DFT results

| Crystal | Space group | System | Theory | Result |
|---|---|---|---|---|
| Ca5Au4Zn | P4/mmm | - | r²SCAN | shear modulus 20.5 GPa; Young's modulus 54.3 GPa; Poisson ratio 0.32; density 7.41 g/cm³; hydrostatic bulk modulus 51.2 GPa; universal anisotropy index 0.07 |
| orthorhombic zirconium fluoride | Ccce | 2D form, 3 ML | r²SCAN+D3(BJ)-ATM | cleavage energy 0.2 J/m² |
| cubic TaWMoCr | F-43m | - | r²SCAN | plasma frequency 6.34 eV; rms Fermi velocity 6.59 ×10⁵ m/s; resistivity times mean free path 8.56 ×10⁻¹⁶ Ω m² |
| ZrO2 | P42/nmc | Ni on Zr's site | DD-RSH-CAM | emission width at 300 K (electron capture at charge -1) 0.80 eV |
| cubic Mg3Al2Si3O12 | Ia-3d | P(Si) center | r²SCAN with HSE06 band edges | zero phonon line (hole capture at charge 0) 5.78 eV; relaxation energy (hole capture at charge 0) 3.32 eV; mean phonon energy (hole capture at charge 0) 67 meV; lower bound on the Huang Rhys factor (hole capture at charge 0) 49.2; classical barrier to nonradiative capture (hole capture at charge 0) 0.46 eV; emission peak if radiative (hole capture at charge 0) 2.46 eV |
| monoclinic NaSbPo2 | C2/c | - | r²SCAN+rVV10 | interband ε2 (3 eV) 14; interband ε2 (5 eV) 3.5 |
| tetragonal RbLiZnSe2 | I-4m2 | - | r²SCAN | hole mass (in the ab plane) 1.1 m_e; hole mass (along c) 3.7 m_e |
| AgInSe0.75S1.25 | I-42d | random alloy | r²SCAN+rVV10 | mean nearest neighbour distances (Ag–Se) 2.66 Å; mean nearest neighbour distances (Ag–S) 2.53 Å; mean nearest neighbour distances (In–Se) 2.58 Å; mean nearest neighbour distances (In–S) 2.48 Å |